Computed values

formula & symmetry & method & manganese 3d occupation number per atom & occupied Mn 3d band center relative to the Fermi level [eV] & rhodium 4d occupation number per atom & occupied Rh 4d band center relative to the Fermi level [eV] & phosphorus 3p occupation number per atom & occupied P 3p band center relative to the Fermi level [eV] \\
\hline
calcium manganese rhodium phosphide (Ca2MnRh4P3) & P-4m2, No. 115 & r2SCAN & 5.6 & -2.91 & 8.5 & -3.18 & 3.8 & -4.59 \\